Calculated properties

We ran MACE-MPA-0+D3(BJ) (machine-learned potential) on MgSiAs$_2$O$_8$ (space group Amm2) and found that its volume of the unit cell (Z = 2) is 276.4 Å³. When ordered PtTe$_{1.5}$S$_{0.5}$ (space group P6$_3$mc) is calculated with r²SCAN+rVV10, the cell volume is 567.8 Å³ and the number of atoms in the cell is 24. We ran PBEsol on Ni2B (space group I4/mcm) and found that its unit cell volume is 101.9 Å³ and its number of atoms in the cell is 12. When MgPd2Al (space group Fm-3m) is calculated with PET-OMAD-S (machine-learned potential), the volume of the conventional unit cell (16 atoms) is 234.5 Å³. We ran r²SCAN+rVV10 on SrMnSi (space group P4/nmm) and found that its volume of the unit cell (Z = 2) is 145.6 Å³. We ran r²SCAN on ScBaSiF (space group P4/nmm) and found that its unit cell volume (Z = 2) is 201.5 Å³. When W$_3$GeSi$_5$ (space group Cm) is calculated with r²SCAN, the volume of the conventional unit cell (Z = 2) is 246.6 Å³ and the volume per atom is 13.70 Å³. When PbSrSeO$_6$ (space group P312) is calculated with r²SCAN, the conventional cell volume (Z = 1) is 129.0 Å³. We ran r²SCAN on ordered Ga$_{1.125}$Al$_{0.875}$O$_3$ (space group Pm) and found that its unit cell volume (40 atoms) is 396.8 Å³. We ran r²SCAN on Mg$_4$Sb$_2$S (space group R3m) and found that its unit-cell volume (hexagonal axes, 21 atoms) is 540.3 Å³. We ran r²SCAN+rVV10 on Bi$_2$Ca$_4$Te (space group Cc) and found that its unit cell volume is 871.1 Å³, its number of atoms in the cell is 28 and its volume per atom is 31.11 Å³. When Pt$_{17}$BeO$_{36}$ (space group P-3m1) is calculated with optB86b-vdW, the conventional cell volume (54 atoms) is 628.6 Å³. When Ba$_2$Fe$_2$O$_5$ (dibarium ferrite) (space group P4/mmm) is calculated with r²SCAN+U, the volume of the conventional unit cell is 129.1 Å³ and the number of formula units Z is 1. When CGeSi$_4$ (space group Imm2) is calculated with GFN1-xTB (tight binding), the unit-cell volume (Z = 2) is 217.1 Å³ and the volume per atom is 18.09 Å³. We ran r²SCAN on LaNa$_2$SbTe$_4$ (space group P2/m) and found that its volume of the unit cell (Z = 1) is 267.7 Å³. When NiNaKF$_4$ (space group Fmm2) is calculated with r²SCAN, the unit cell volume (Z = 4) is 385.3 Å³ and the volume per atom is 13.76 Å³.